tetragonal Pt8ReO32PS6 (P-4, tetragonal), start: HSE06 by derived from G0W0 from HSE06 => G0W0 correction to the HSE06 band gap 1.27 eV